Calculated properties

PBEsol gives Na₃TaS₄ (sodium tetrathiotantalate) (I4̄2m) an elastic constant C13 of 20.60 GPa, an elastic constant C33 of 28.99 GPa, an elastic constant C44 of 6.45 GPa, a polycrystalline Poisson's ratio ν (Hill average) of 0.389, a polycrystalline longitudinal elastic wave velocity vl of 3.351 km s⁻¹ and an isotropic aggregate VS of 1.429 km s⁻¹.
r²SCAN gives a (110) slab of Co₄Ga (I4/m) (Co termination above Co, Co and Co) a vacuum work function of 4.4 eV.
r²SCAN+rVV10 and r²SCAN predicts that P₂Te₄O₁₃ (P2₁/c) has a strongest infrared line wavenumber of 847 cm^-1, an intensity of the strongest IR band of 1176 km/mol, a total intensity of the IR-active modes of 20718 km/mol and a highest infrared-active longitudinal optical mode frequency of 1192 cm^-1.
r²SCAN gives RhIr₂Al₃ (P4/mmm) an interband imaginary permittivity ε″ at 0.5 eV of 23, an interband imaginary permittivity ε″ at 0.75 eV of 27, an interband imaginary permittivity ε″ at 1 eV of 26, an interband imaginary permittivity ε″ at 1.25 eV of 23, an interband imaginary permittivity ε″ at 1.5 eV of 19 and an interband imaginary permittivity ε″ at 2 eV of 14.
PBEsol gives LuGa₄N₅ (I4/m) a bulk modulus B0 of 206 GPa.
r²SCAN gives Sc3Zr2N4 (R-3m) a stiffness matrix element C11 of 380 GPa, a stiffness matrix element C12 of 93.3 GPa, a stiffness matrix element C13 of 72.6 GPa, a stiffness matrix element C33 of 306 GPa, a stiffness matrix element C44 of 49.2 GPa and a stiffness matrix element C14 of -12.3 GPa.
HSE06 gives NaAc₃S₄ (Pm3̄m) a calculated energy gap including spin-orbit interaction of 0.00 eV.
Experiment gives SnO2 (rutile, P42/mnm) a thermal conductivity of 55 W/(m K) (in the basal plane). r²SCAN gives SnO₂ (tin(IV) oxide) (Pbca) (temperature: 300) a LTC in the direction of easiest heat flow at room temperature from the phonon Boltzmann equation at the r2SCAN level of 20.16 W/m·K, a mean κ_lat at room temperature with no phonon–isotope scattering (r2SCAN phonon BTE) of 19.94 W/m·K, a Γ_4ph/Γ_total of heat-carrying phonons at room temperature (r2SCAN, BTE) of 2.9 %, a r2SCAN BTE mean free path Λ50 at 50% thermal conductivity accumulation at room temperature of 85.9 nm, a phononic thermal conductivity κph parallel to the crystallographic a axis at room temperature from the BTE at the r2SCAN level of 18.00 W/m·K and a lattice thermal cond. κ_latt ∥ b (T = 300 K, r2SCAN, Boltzmann eq.) of 20.16 W/m·K.
HSE06 gives WMn₂AlB₄ (Pmmm) a DOS within ~0.2 eV of EF of 0.350 states/eV per atom, an electron spin polarization in an energy window around EF of -11.02 % and a maximum site-projected spin moment of 3.295 μB.
r²SCAN+rVV10 gives the (201) surface of Zr5S2 (C2/c) a surface energy γ of 1.8 J m-2.
PBE predicts that V₂WFe₃Co₆ (R3m) has a magnetic moment per atom of 0.6 Bohr magnetons per atom.
r²SCAN gives NaTl2SbO6 (R3) an avg. Bader charge (Na) of 0.88 e, an avg. Bader charge (Tl) of 1.62 e, an avg. Bader charge (Sb) of 3.01 e and an avg. Bader charge (O) of -1.19 e.
r²SCAN+SOC gives BaSrPtZn (R3m) a DOS within ~0.4 eV of EF of 0.705 states/eV per atom.
DD-RSH-CAM gives a potassium substitutional on barium in Ba₄Sn₃O₁₀ (I4/mmm) (reduced coordinates (0, 0, 0.3), position 4e) (remark: further charges may be stable) an acceptor ionization energy (0/-) of 1.67 eV and a charge-state transition level (0/-) under the CBM of 2.75 eV.
r²SCAN with HSE06 band edges gives interstitial F in Mg2(SeO3)F2 (Pnma) a number of singly occupied orbitals in the +1 charge state of 0.00, a number of singly occupied orbitals in the 0 charge state of 1 and a number of singly occupied orbitals in the -1 charge state of 0.00.
r²SCAN+rVV10 shifted to the HSE06 gap predicts that Ba₂AcPaAs₄ (P2/m) has a calculated absorption onset relative to the band gap of 0.35 eV, a direct absorption edge (α = 10 μm⁻¹) of 1.27 eV, a 589 nm absorption coefficient due to k-conserving transitions of 31 per μm and an ideal solar conversion efficiency of a 0.5 micron thick PV cell without phonon-assisted absorption of 11.9 %.
r²SCAN predicts that Mn₃Co₄Al (I4/mmm) has an upper limit of the phonon spectrum of 362 cm^-1, a first moment of the normalized phonon density of states of 244 cm^-1, a Debye characteristic temperature from the first moment of the phonon spectrum of 468 K, a largest phonon band gap of 12 cm^-1, a vibrational energy at 0 K of 45.4 meV/atom and a constant-volume specific heat capacity at 298 K of 0.414 kJ/(kg K).
r²SCAN+rVV10 gives a tetragonal Pd₄S(110)/hexagonal BeO(101̄0) stack a minimum distance across the interface d_min of 2.12 angstrom and an interfacial dipole of 0.16 eV.
r²SCAN gives RbCdB₃O₆ (C2/c) a rubidium 4p occupation number per atom of 6.0, a DOS-weighted average of E − E_VBM over occupied Rb 4p states of -8.48 eV, a cadmium 4d occupation number per atom of 9.9, a DOS-weighted average of E − E_VBM over occupied Cd 4d states of -5.77 eV, a boron 2p occupation number per atom of 1.1 and a DOS-weighted average of E − E_VBM over occupied B 2p states of -4.82 eV.
r²SCAN+U predicts that BaCaMnF7 (P21/c) has an electron effective mass along b of 22 m_0.
r²SCAN gives Mg₂Ni₃As (P6₃/mmc) a CIE L* of 77, an a* of -2, a yellowness (b*) of 0.00 and a chroma C* of 2.
r²SCAN predicts that F on O's site next to F on O's site in β-Ga2O3 (C2/m) has a binding energy of the complex (positive if bound) for F_O⁺ + F_O⁺ → (F_O-F_O)²⁺ of -0.27 eV.
HSE06 with spin–orbit coupling gives p-type conduction in Ag₂ZnSiTe₄ (I4̄) a thermoelectric power at 600 K and a carrier density of 1e+18 cm⁻³ of 532 μV/K, a thermoelectric power at 600 K and a carrier density of 1e+19 cm⁻³ of 340 μV/K, a thermoelectric power at 600 K and a carrier density of 1e+20 cm⁻³ of 177 μV/K and a thermoelectric power at 600 K and a carrier density of 1e+21 cm⁻³ of 68 μV/K.
r²SCAN gives Sr₂Au₄ZnSn₃ (P4̄m2) a Fermi-level DOS including spin-orbit effects of 0.40 per eV per atom.